DFT results

At the PET-OMat-S (machine-learned potential) level, monoclinic WSe2 (P21/m) (remark: doubtful: it includes the strain energy of another functional's geometry) shows a heat of formation of -0.4 eV atom⁻¹. As measured, WSe2 (P63/mmc) has a formation enthalpy of -185.3 kJ/mol (298 K). At the r²SCAN+rVV10 level, Ba8Ni2Rh (C2/m) shows a total magnetic moment per atom of 0.0 μB per atom. At the r2SCAN level, triclinic Mg2In (P-1) shows an elastic stiffness constant C24 of 1.1 GPa, an elastic stiffness constant C25 of 0.4 GPa, an elastic stiffness constant C26 of -0.4 GPa, an elastic stiffness constant C34 of 0.0 GPa, an elastic stiffness constant C35 of 0.2 GPa and an elastic stiffness constant C36 of 0.2 GPa. At the LDA level, neutral V(Sn) in trigonal ScZrSnC (P-3m1) (supercell size: 32 atoms, reference: pure elements) (remark: doubtful: it includes the strain energy of another functional's geometry) shows a formation enthalpy of 2.4 eV. According to r2SCAN, orthorhombic CaPtSn2 (Cmcm) has a principal EFG component Vzz at the Ca site of -2.21 ×10²¹ V/m², an EFG asymmetry parameter η at the Ca site of 0.87, an abs(CQ) for Ca of 2.18 MHz, a highest Ca NQR frequency of 0.428 MHz, a principal EFG component Vzz at the Sn site of 13.2 ×10²¹ V/m² and an EFG asymmetry parameter η at the Sn site of 0.51. At the r2SCAN level, tetragonal Y2VO4(PO4) (I-4m2) (remark: signs depend on the cell's orientation) shows a SHG coefficient d31 of 1.14 pm/V. According to SCAN0, orthorhombic AlAsO4 (C2221) (constrained to the GaAsO4 lattice) has a calculated smallest valence-to-conduction band gap at the same k-point of 7.495 eV. At the r2SCAN level, monoclinic Ba(O2)2 (C2/c) shows a principal EFG component Vzz at the Ba site of -6.68 ×10²¹ V/m², an EFG asymmetry parameter η at the Ba site of 0.91, an abs(CQ) for Ba of 38.1 MHz and a highest Ba NQR frequency of 21.5 MHz. According to r2SCAN, monoclinic CdSiAsP (Cc) has a calculated bandgap energy of 1.5 eV. At the HSE12s level, Ga2PN (Amm2) shows a calculated smallest valence-to-conduction band gap at the same k-point of 0.916 eV. At the r²SCAN+U level, CrVO4-type TiPO4 (Cmcm) (at 300 kelvin) shows a wavenumber below which modes carry 50% of the heat in a polycrystal with 100 nm grains of 130 cm^-1 and a wavenumber below which modes carry 90% of the heat in a polycrystal with 100 nm grains of 282 cm^-1. At the r2SCAN level, hexagonal PdAu15 (P-6m2) shows a modulus of elasticity in shear of 23.3 GPa, a tensile modulus of 66.6 GPa, a ν of 0.43, a crystal density of 18.3 g/cc, a bulk modulus B of 154 GPa and a universal anisotropy index A^U of 0.40.